Sr₂LuTaS₆ [P2₁/c] by Meep, on r²SCAN with the gap of HSE06 -> wire-grid extinction ratio (ER) at λ = 193 nm 37.1 dB, optical transmission through the wire-grid polarizer (WGP) at 193 nm 25 %
Cs2RbHgH5 [I4/mcm] by r2SCAN -> computed min. direct gap (incl. SOC) 3.06 eV
Rb2HgGe [Cmcm] by HSE06 -> computed minimum vertical gap between the valence and conduction bands 0.56 eV
Ag3ReBr2F6 [C2/m] by r2SCAN -> Re–F nearest-neighbor distance 1.89 Å, Ag–Br nearest-neighbor distance 2.59 Å
CrTaO4 [Cmmm] by r²SCAN+U -> 44 component of the elastic stiffness tensor in Voigt notation 107 GPa, 55 component of the elastic stiffness tensor in Voigt notation 142 GPa, 66 component of the elastic stiffness tensor in Voigt notation 43.9 GPa
melt-quenched amorphous (SiO₂)₀.₈₄₄(Al₂O₃)₀.₁₁(B₂O₃)₀.₀₄₆ by r2SCAN (remark: a learned potential made the glass) -> ε_s 4.18
Ba₂CuAg [Pmc2₁] by r2SCAN -> formation energy from the elements -0.1 eV per atom
BeAu₂Br₄ [I4̄2m] by HSE06 -> computed direct gap E_g,dir 2.287 eV, hole effective mass (harmonic mean over directions) 0.781 m₀
ordered Cd₀.₈Zn₀.₂O [R3m] by r2SCAN -> average Cd vibrational frequency ω_av 120 1/cm, average Zn vibrational frequency ω_av 157 1/cm, average O vibrational frequency ω_av 401 1/cm
Ag2GeS3 [Cc] by r²SCAN with spin–orbit coupling (remark: The undoped crystal's own electrons and holes change the coefficient by 10 μV/K or more up to 10¹⁹ per cm³ at 900 K, and the second set's often at heavier doping and lower temperature too. Those values, of which some even have their sign reversed, hang on the gap, and on giving electrons and holes the same relaxation time. r2SCAN usually makes a gap too narrow. HSE06 gives these bands a gap of 1.54 eV) -> ratio of electrical conductivity to relaxation time at 600 K without doping 0.0017 ×10¹⁸ per Ω m s, ratio of electrical conductivity to relaxation time at 900 K without doping 0.050 ×10¹⁸ per Ω m s
Ti₂AlN(0001) [P6₃/mmc]/carbon(111) [Fd3̄m] stack by r²SCAN+rVV10 -> shortest distance across the interface 2.09 Å
manganese diantimonide(001) surface [Pa3̄], 12.9 Å thick layer by PBEsol -> surface energy 0.3 J/m²